Calculated properties

Nd2Zn2I (neodymium zinc iodide) [P6_3/mmc, #194] by r2SCAN+rVV10 → unit cell volume (Z = 2) 266.0 Å³
intermetallic Zr2Ir [I4/mcm, #140] by r2SCAN meta-GGA → unit cell volume 244.3 Å³, number of atoms in the cell 12